Calculated properties

Within DFT-LDA, CrNO<sub>4</sub> (space group Cmcm, orthorhombic) is found to have a volume of the conventional unit cell of 290.4 Å³, a number of atoms in the cell of 24 and a volume per atom of 12.10 Å³. GaAlO3 (space group R3m) was studied in DFT-LDA (remark: doubtful: it relaxed to a cell whose proportions differ from the given one's by over 8%), where its volume of the conventional unit cell (hexagonal axes) equals 144.6 Å³, its number of formula units Z equals 3 and its volume per atom equals 9.639 Å³. Within HSE06+D3, C<sub>2</sub>N<sub>2</sub>H<sub>5</sub>Cl (space group Cmc2<sub>1</sub>, orthorhombic) is found to have a volume of the conventional unit cell (40 atoms) of 446.1 Å³. K2S (space group Fm-3m) was studied in r2SCAN+D4, where its volume of the conventional unit cell (12 atoms) equals 402.4 Å³.